MgZr2Si in P4/mmm was studied in PET-MAD-S 1.6 (machine-learned potential), where its conventional cell volume equals 76.25 Å³, its number of atoms in the cell equals 4 and its volume per atom equals 19.06 Å³.

InGa2PAs2 in I-4m2 was studied in GGA-PBEsol, where its cell volume (Z = 2) equals 281.7 Å³.

Fr2PdBr6 in Fm-3m was studied in HSE, where its unit cell volume (36 atoms) equals 1365 Å³.

V3NiN in Pm-3m was studied in LDA, where its volume of the unit cell equals 55.20 Å³ and its number of atoms in the cell equals 5.

Within GGA-PBEsol, Ni3Y2S2 in R-3m is found to have a unit cell volume (hexagonal axes, 21 atoms) of 343.3 Å³ and a volume per atom of 16.35 Å³.

Within LAK, TaMoCN in R3m is found to have a conventional cell volume (hexagonal axes, 12 atoms) of 133.7 Å³.

Within SevenNet-0+D3(BJ) (machine-learned potential), W2SeTe3 in P-3m1 is found to have a unit-cell volume (12 atoms) of 281.2 Å³.

Within r²SCAN+U, MnB2O4 in C2/c is found to have a volume of the conventional unit cell (Z = 4) of 236.3 Å³ and a volume per atom of 8.440 Å³.

CsTlHfF6 in P3m1 was studied in PET-MAD-S 1.6 (machine-learned potential), where its unit-cell volume equals 165.4 Å³, its number of formula units Z equals 1 and its volume per atom equals 18.38 Å³.

Within GGA-PBE, LuScAl2O6 in P4/mmm is found to have a volume of the unit cell of 97.59 Å³ and a number of formula units Z of 1.

Mo2S3Se in P3m1 was studied in GFN1-xTB (tight binding) (remark: doubtful: it relaxed to a cell whose proportions differ from the given one's by over 8%), where its conventional cell volume equals 110.7 Å³ and its number of formula units Z equals 1.

Within PET-MAD-S 1.6 (machine-learned potential), CsLaMoO5 in P4/nmm is found to have a unit cell volume of 303.1 Å³ and a number of formula units Z of 2.

CoPt2Si6 in Immm was studied in GGA-PBEsol, where its cell volume V equals 263.5 Å³, its number of atoms in the cell equals 18 and its volume per atom equals 14.64 Å³.

Within GGA-PBE, HfSnO4 in P-421m is found to have a volume of the conventional unit cell of 152.2 Å³ and a number of formula units Z of 2.

PdIn2 in I4/mcm was studied in LAK, where its conventional cell volume equals 268.3 Å³, its number of formula units Z equals 4 and its volume per atom equals 22.36 Å³.

Within r²SCAN+rVV10, Cs4SnSiP4 in C2 is found to have a volume of the conventional unit cell (20 atoms) of 774.8 Å³.

Bi2Sb4SeTe8 in Cm was studied in PET-OMat-S+D3(BJ) (machine-learned potential), where its cell volume equals 961.1 Å³ and its number of atoms in the cell equals 30.

Within GGA-PBEsol, Ti2N2O in Cmc21 is found to have a cell volume V (20 atoms) of 324.3 Å³.

CaCu5-type YCu5 was studied in r²SCAN, where its unit-cell volume (Z = 1) equals 87.24 Å³ and its volume per atom equals 14.54 Å³.

Within r²SCAN, CdPdNiIn in F-43m is found to have a unit-cell volume of 257.9 Å³ and a number of atoms in the cell of 16.

Cs2Ge2Cl3I3 in P-4m2 was studied in PET-OMAD-S (machine-learned potential), where its conventional cell volume equals 344.7 Å³, its number of atoms in the cell equals 10 and its volume per atom equals 34.47 Å³.

Cd3Hg3S2Se4 in P3m1 was studied in Stillinger-Weber (force field), where its volume of the conventional unit cell equals 322.7 Å³ and its number of formula units Z equals 1.

SbAlP2 in P-4m2 was studied in PET-OMat-S (machine-learned potential), where its volume of the conventional unit cell equals 100.9 Å³ and its number of atoms in the cell equals 4.

CaLaO2(O2) in Cm was studied in r²SCAN, where its conventional cell volume equals 184.8 Å³, its number of atoms in the cell equals 12 and its volume per atom equals 15.40 Å³.

CaScAg2 in Fm-3m was studied in GGA-PBE, where its volume of the unit cell (16 atoms) equals 361.3 Å³.

Li(O2)4 in P2/m was studied in r²SCAN+rVV10, where its unit cell volume equals 104.8 Å³ and its number of formula units Z equals 1.

Within GGA-PBEsol, Cd2SSe in P3m1 is found to have a volume of the conventional unit cell (12 atoms) of 317.9 Å³ and a volume per atom of 26.49 Å³.

CuAl5O9 in P321 was studied in r²SCAN, where its cell volume (30 atoms) equals 259.8 Å³.

La3MnFeSb3O14 in R-3m was studied in PET-OMat-S (machine-learned potential), where its unit cell volume (hexagonal axes, Z = 3) equals 901.8 Å³.

rock-salt InAs in Fm-3m was studied in PET-MAD-S 1.6 (machine-learned potential), where its cell volume (8 atoms) equals 183.9 Å³.

Within GGA-PBEsol, Ba5SrS2Se4 in C2/m is found to have a unit-cell volume (24 atoms) of 793.3 Å³.

HfNbCN in P-6m2 was studied in LDA, where its volume of the unit cell (4 atoms) equals 52.42 Å³.